First-principles data

Formula & Symmetry & Case & Functional & Remark & Result \\
\hline
monoclinic K$_2$CuP$_3$S$_9$ & P2$_1$/c, No. 14 & - & r2SCAN+rVV10 & - & elastic stiffness C44 8.5 GPa; elastic stiffness C55 6.1 GPa; elastic stiffness C66 6.1 GPa; elastic stiffness C15 2.4 GPa; elastic stiffness C25 -0.8 GPa; elastic stiffness C35 0.6 GPa \\
Y6FeSi2S14 & P3 & - & DFT (r2SCAN) & - & ΔH$_f$ -1.83 eV atom⁻¹ \\
hexagonal Sc$_3$C$_2$Br & P6$_3$/mmc, No. 194 & - & r2SCAN shifted to the HSE06 gap & - & calculated excess of the optical onset over the energy gap 0.07 eV; energy at which direct absorption first reaches 10 per micrometre 1.50 eV; linear absorption coefficient (direct transitions, 589 nm) 12 per μm; ideal solar conversion efficiency of a 0.5 micron thick PV cell without phonon-assisted absorption 31.3 % \\
Cs4UCl7 & C2/m & - & r2SCAN+U shifted to the HSE06 gap & - & refractive index n at 51° from [100] (λ = 589 nm) 1.66; n(589 nm) at 17° from c 1.67; n (E ∥ b, λ = 589 nm) 1.68 \\
monoclinic Pd$_8$SnGe$_2$ & C2/m, No. 12 & - & DFT (r2SCAN) & - & shortest Pd–Ge distance 2.44 angstrom; shortest Pd–Sn distance 2.69 angstrom \\
Sc6RhTe2 & P-62m & - & DFT (r2SCAN) & - & ρλ along the worst axis 45.9 ×10⁻¹⁶ Ω m²; spin polarization P of the electric current 17 % \\
monoclinic Cs$_2$C$_2$O$_4$ & P2$_1$/c, No. 14 & - & DFT (r2SCAN) & - & mean Cs Bader volume 35.9 Å^3; mean C Bader volume 4.7 Å^3; mean O Bader volume 18.4 Å^3 \\
orthorhombic DyFeO$_3$ & Pnma, No. 62 & at 600 K & r2SCAN+U & - & frequency below which phonons contribute 50% of κ$_L$ 62 cm^-1; frequency below which phonons contribute 90% of κ$_L$ 271 cm^-1 \\
orthorhombic PtCu$_{14}$Zn & Amm2, No. 38 & - & DFT (r2SCAN) & - & ΔH$_f$ -0.06 eV atom⁻¹ \\
Be12GeSi8B3C9N3 & P63cm & interstitial H & the study of a defect (r2SCAN, against HSE06's band edges) & - & ΔE$_f$ of the defect at midgap under optimal growth conditions for its formation 2.10 eV \\
Ta2Mo9 & C2/m & - & DFT (r2SCAN) & - & ħω_p (intraband, unscreened) 6.60 eV; minimum unscreened plasma energy over polarizations 6.39 eV; lowest bulk plasmon energy 11.03 eV; −ε$_1$/ε$_2$ at 633 nm 0.05; opaque-surface solar absorptance α$_{sol}$ 34 %; daylight transmission at 10 nm thickness 15 % \\
rhombohedral UHf$_3$C$_4$ & R$\bar{3}$m, No. 166 & - & DFT (r2SCAN) & - & maximum on-site magnetic moment 1.02 μB; μ_0M_s 0.00 T; absolute DOS spin polarization at E$_F$ 0.00 %; lowest energy among non-FM spin configurations, referenced to FM -7 meV per magnetic atom \\
cubic CuPd$_5$Se$_8$ & F$\bar{4}$3m, No. 216 & - & DFT (r2SCAN) & - & shortest Cu–Se distance 2.41 angstrom; shortest Pd–Se distance 2.47 angstrom \\
CaYCu2Ga4 & Amm2 & - & DFT (PBEsol) & without LO-TO splitting & ω$_{max}$(Γ) 233 cm^-1 \\
rhombohedral SrMgRhCu & R3m, No. 160 & - & DFT (r2SCAN) & - & g(E$_F$) 0.46 per eV per atom \\
C4H18Cl4MnN8O4 & P21/c & - & r2SCAN+rVV10 & - & N$_v$ at 300 K 6.4e+20 per cm³; ΔE to next VB (same spin) 0.00 eV; absolute VBM↑–VBM↓ separation 1.73 eV \\
monoclinic Ca$_2$ZnRhO$_6$ & P2$_1$/c, No. 14 & - & DFT (r2SCAN) & - & E$_{hull}$ 44 meV/atom; atomization energy per atom 4.72 eV atom⁻¹; density ρ 5.01 g/cc \\
amorphous Hf$_{0.3333}$O$_{0.6667}$ & - & Al$_{i}$ & hybrid DFT (HSE06) & this method failed its lab check; a learned potential made the glass & CTL standard deviation across sites, (+3/+2), relative to E$_{VBM}$ 0.38 eV; CTL standard deviation across sites, (+2/+1), relative to E$_{VBM}$ 0.22 eV; CTL standard deviation across sites, (+3/+1), relative to E$_{VBM}$ 0.26 eV \\
C11b MoGe$_2$ & - & free holes & HSE06+SOC & - & Seebeck coefficient at 600 K and a carrier concentration of 1e+18 cm⁻³ -4 uV/K; Seebeck coefficient at 600 K and a carrier concentration of 1e+19 cm⁻³ -4 uV/K; Seebeck coefficient at 600 K and a carrier concentration of 1e+20 cm⁻³ -1 uV/K; Seebeck coefficient at 600 K and a carrier concentration of 1e+21 cm⁻³ 17 uV/K \\
tetragonal Nb$_2$MnSi$_2$ & P4/mbm, No. 127 & (100) slab, 12.6 Å film & DFT (PBEsol) & not the ground state & vacuum work function 4.18 eV \\
tetragonal Ag$_2$GaAlO$_4$ & I$\bar{4}$, No. 82 & - & DFT (r2SCAN) & - & powder d$_{eff}$ 20.9 pm/V; maximum SHG coefficient d for parallel pump and harmonic polarizations 28.5 pm/V; Miller's ratio 0.630 pm/V \\
RbFeCl3 & C2/c & - & r2SCAN+U & - & vibrational Helmholtz energy A$_{vib}$ at 50 K 23 meV/atom; vibrational Helmholtz energy A$_{vib}$ at 100 K 16 meV/atom; vibrational Helmholtz energy A$_{vib}$ at 200 K -10 meV/atom; vibrational Helmholtz energy A$_{vib}$ at 298 K -48 meV/atom; vibrational Helmholtz energy A$_{vib}$ at 600 K -207 meV/atom; vibrational Helmholtz energy A$_{vib}$ at 1000 K -479 meV/atom \\
tetragonal BaAg$_2$O$_2$ & I4$_1$/amd, No. 141 & - & DFT (r2SCAN) & - & conduction-band effective mass 0.84 m0 \\
orthorhombic V$_{12}$Rh$_3$Ir & Pmmm, No. 47 & - & DFT (r2SCAN) & - & vanadium 3d density of states at the Fermi energy per eV per vanadium atom 0.52; rhodium 4d density of states at the Fermi energy per eV per rhodium atom 0.24; iridium 5d density of states at the Fermi energy per eV per iridium atom 0.17 \\